{"compound": "TiZn₁₃", "space_group": "#12", "method": "DFT-r2SCAN", "density of electronic states at εF [per eV per atom]": 0.32}
{"compound": "VWC", "space_group": "P3m1", "method": "DFT-r2SCAN", "C_abs/V of a small sphere in water (400–700 nm) [μm²/μm³]": 11, "C_abs/V of a small sphere in water (700–1350 nm) [μm²/μm³]": 4.6}
{"compound": "Si₂TiY₂", "space_group": "#127", "method": "DFT-r2SCAN", "Si–Si nearest-neighbor distance [Å]": 2.42, "closest Ti–Si contact distance [Å]": 2.82, "closest Y–Si contact distance [Å]": 2.91}
{"compound": "Se₂Si", "space_group": "#122", "system": "As replacing Se (As(Se))", "method": "DFT-HSE06", "trap level Et − Ev (1+/0) [eV]": 0.35, "donor ionization energy (1+/0) [eV]": 2.93, "acceptor ionization energy (0/1-) [eV]": 1.61, "trap depth Ec − Et (0/1-) [eV]": 1.66}